We ran r2SCAN on Sr₆InGa in I4/mmm and found that its saturation magnetization is 0.018 T and its P(EF) is 22 %.
When Tl₂Hg₃F₈ in C2/m is calculated with r2SCAN, the first-neighbor distance r(Hg–F) is 2.28 Å and the first-neighbor distance r(Tl–F) is 2.64 Å.
We ran r2SCAN on Sc₂ZnN in Cmcm and found that its principal EFG component Vzz at the Zn site is 6.90 ×10²¹ V/m², its η of the EFG at Zn is 0.00, its Zn quadrupolar coupling magnitude is 20.4 MHz, its max. NQR freq. (Zn) is 6.11 MHz, its principal EFG component Vzz at the N site is 0.44 ×10²¹ V/m² and its η of the EFG at N is 0.27.
When RbLiCd₃O₄ in Cm is calculated with r2SCAN shifted to the HSE06 gap, the refractive index in the long-wavelength limit is 2.01, the electronic dielectric constant is 4.05, the 589 nm refractive index is 2.29, the static electronic birefringence is 0.039, the birefringence at 589 nm is 0.132 and the E_onset (direct absorption, α = 1/μm) is 2.12 eV.
We ran r2SCAN on beta-Cu₂V₂O₇ in C2/c and found that its energy separation to the next valence band of the same spin is 0.01 eV.
When Y6RhBr10 in P-1 is calculated with r2SCAN+rVV10, the saturation magnetization is 0.022 T.
When a Se dopant on a S site (Se_S) in Y₅SnS₄ in I4/m (1 out of 12) is calculated with PBEsol, the electronic DOS in a window of about ±0.4 eV centered on the Fermi energy is 0.386 states/eV per atom.
We ran r2SCAN on Mg₁₇Zn₁₁Al in Cm and found that its DOS at the Fermi level is 0.37 per eV per atom.